Computed values

Task: estimate the r2SCAN+rVV10 result for the Mössbauer signal from 189Os nuclei in monoclinic Na$_{2}$CaOsCl$_{8}$ [P2/m].
Answer: isomer shift against a source of ¹⁸⁹Ir (Os) 1.08 mm/s

Task: estimate the r2SCAN meta-GGA result for rhombohedral HfNb$_{3}$(PO$_{4}$)$_{6}$ [R3].
Answer: electron effective mass 4.40 m_e

Q: What does r2SCAN meta-GGA give for orthorhombic La$_{2}$Cu$_{2}$Ga [Immm]?
A: The plasma frequency is 3.73 eV, the rms Fermi velocity is 3.49 ×10⁵ m/s, the resistivity times mean free path is 13.2 ×10⁻¹⁶ Ω m², the lowest plasma frequency is 3.37 eV, the highest plasma frequency is 4.27 eV and the resistivity times mean free path along best axis is 10.1 ×10⁻¹⁶ Ω m².

Task: estimate the r2SCAN meta-GGA result for rhombohedral SrNi$_{12}$Si$_{6}$ [R$\bar{3}$m].
Answer: mean Bader basin volume (Sr) 17.9 Å³, mean Bader basin volume (Ni) 13.1 Å³ and mean Bader basin volume (Si) 11.4 Å³

Q: What does MACE-MPA-0 (machine-learned potential) give for VReFe4 [F-43m] (+2% biaxial strain in the (001) plane)?
A: The volume is 12.3 Å³/atom.

Task: estimate the r2SCAN+rVV10 with HSE06 band edges result for the Ti$_{3}$Al(0001)/BAs(111)B contact, fit 2 (remark: this method failed a lab check: a barrier's change between two metals on one substrate).
Answer: electron barrier 1.15 eV and hole barrier 0.609 eV

Task: estimate the r2SCAN meta-GGA result for tetragonal Ti$_{2}$CuAg [P4mm] (remark: metallic, and in good metals electrons carry most of the heat).
Answer: electronic thermal conductivity by Wiedemann Franz at 300 K 35 W/(m K), bulk over shear modulus 2.26, longitudinal sound speed 5.47 km/s, transverse sound speed 2.88 km/s, mean sound speed 3.22 km/s, Debye temperature 385 K and minimum lattice thermal conductivity 1.0 W/(m K)

Task: estimate the Boltzmann equation in PET-MAD, on a structure that the potential relaxed and DFT didn't, with Y's mass set to 23 result for orthorhombic Na$_{5}$YO$_{4}$ [Pbca] (temperature: 300, mass of: Y, mass: 23.0).
Answer: share of the lattice thermal conductivity that is tunnelling between modes at 300 K by the Boltzmann equation in a learned potential, with one element's mass changed 28.71 %, share of the heat-carrying phonons' scattering that is by four-phonon collisions at 300 K by the Boltzmann equation in a learned potential, with one element's mass changed 5.1 %, free path beyond which half of the heat is carried at 300 K by the Boltzmann equation in a learned potential, with one element's mass changed 26.9 nm, lattice thermal conductivity along a at 300 K by the Boltzmann equation in a learned potential, with one element's mass changed 2.83 W/(m K), lattice thermal conductivity along b at 300 K by the Boltzmann equation in a learned potential, with one element's mass changed 2.91 W/(m K) and lattice thermal conductivity along c at 300 K by the Boltzmann equation in a learned potential, with one element's mass changed 2.84 W/(m K)

Task: estimate the r2SCAN meta-GGA result for the (10-1) surface of CuPt2S4 [P2/m] (ending in Cu over 2 S, from the bulk band edges).
Answer: surface electron affinity 5.25 eV

Task: estimate the r2SCAN+rVV10 result for Pmc21 InGaN2(100) [wurtzite (11-20)] on I-42d CuGaS2(101).
Answer: work of separation 1.07 J/m², shortest distance across 1.84 Å and interface dipole -0.359 eV

Task: estimate the r2SCAN+rVV10 shifted to the HSE06 gap result for trigonal Sr$_{6}$N$_{3}$I$_{2}$Cl [P$\bar{3}$m1].
Answer: refractive index at 589 nm (across c) 2.28 and refractive index at 589 nm (along c) 2.33

Task: estimate the r2SCAN meta-GGA result for Rh2ZnMg [P4/mmm].
Answer: resistivity times mean free path, ρλ (in the basal plane) 7.386 10⁻¹⁶ Ω m² and resistivity times mean free path, ρλ (along c) 9.615 10⁻¹⁶ Ω m²

Task: estimate the r2SCAN+U result for BiCaMnO5 [P2_1/c].
Answer: site moments (Mn) 1.54 μB

Task: estimate the HSE06 hybrid DFT result for Cd4STe3 [Amm2].
Answer: lowest optical phonon at the zone centre (negative if imaginary) 30.22 cm⁻¹

Task: estimate the r2SCAN meta-GGA result for Cd3ZnS4 [P-43m].
Answer: highest NQR line (S) 1.31 MHz

Q: What does r2SCAN+rVV10 shifted to the HSE06 gap give for PH4Cl [P4/nmm]?
A: The refractive index at long wavelengths is 1.86, the electronic permittivity is 3.44, the refractive index at 589 nm is 1.89, the birefringence at long wavelengths is 0.027, the birefringence at 589 nm is 0.029 and the Abbe number is 33.

Task: estimate the r2SCAN with HSE06 band edges result for F vacancy in Na4AgF5 [Immm] (site 4j at 0.5 0 0.11, in the growth that favours it most) (remark: further charges may be stable).
Answer: formation energy with Fermi level at valence band top (charge +1) 0.76 eV, formation energy with Fermi level at valence band top (charge 0) 2.99 eV and formation energy with Fermi level at valence band top (charge -1) 5.68 eV

Task: estimate the HSE06 + SOC result for electrons in the conduction band of monoclinic BiGeF$_{7}$ [P2$_{1}$].
Answer: highest power factor over relaxation time (300 K) 3.5 ×10¹⁰ W/(m K² s), highest power factor over relaxation time (600 K) 9.2 ×10¹⁰ W/(m K² s) and highest power factor over relaxation time (900 K) 15 ×10¹⁰ W/(m K² s)

Task: estimate the r2SCAN+rVV10 result for a neutral Sc vacancy in SrScAs [P4/nmm] (48-atom cell, from the pure elements).
Answer: formation energy 0.83 eV

Q: What does r2SCAN meta-GGA give for orthorhombic La$_{3}$Pd$_{5}$Si [Imma]?
A: The electrons per atom (filled shells, La 5d) is 2.1, the band centre from the Fermi level (filled shells, La 5d) is -2.39 eV, the electrons per atom (filled shells, La 4f) is 0.2, the band centre from the Fermi level (filled shells, La 4f) is -2.27 eV, the electrons per atom (filled shells, Pd 4d) is 9.2 and the band centre from the Fermi level (filled shells, Pd 4d) is -3.20 eV.

Task: estimate the r2SCAN meta-GGA result for tetragonal VPt$_{8}$ [I4/mmm] (evaluated at temperature T = 300 K).
Answer: cubic forces at classical thermal displacements percent of harmonic 16 and four phonon percent of heat carrying phonons scattering 6

Q: What does r2SCAN meta-GGA give for monoclinic CoPd$_{2}$ [C2/m]?
A: The magnetic moment is 0.91 μB/atom.

Q: What does r2SCAN+U give for Rb2FeP2O6 [C2/m]?
A: The volume is 14.0 Å³/atom.

Task: estimate the r2SCAN + SOC result for holes in Al5C3N [P63/mmc].
Answer: Seebeck coefficient at 300 K (doping 1e+18 per cm³) 642 μV/K, Seebeck coefficient at 300 K (doping 1e+19 per cm³) 444 μV/K, Seebeck coefficient at 300 K (doping 1e+20 per cm³) 250 μV/K and Seebeck coefficient at 300 K (doping 1e+21 per cm³) 91 μV/K